Simulation summary

With DFT (r2SCAN), we obtain for InCr2Mn3O9 (space group P63cm) a total magnetic moment of 18.0 μB/formula unit. Calculations on BaZnS2 (space group I-42d) with DFT (r2SCAN) yield a total spin moment per formula unit of 0.00 μB. Calculations on La3PdIn (space group Pm-3m) with DFT (r2SCAN) yield a total spin moment per formula unit of 0.00 μB. Calculations on U₄CPS₂ (space group R-3m, no. 166) with DFT (r2SCAN) (remark: the magnetic order is undecided) yield a net moment per formula unit of 0.67 μB.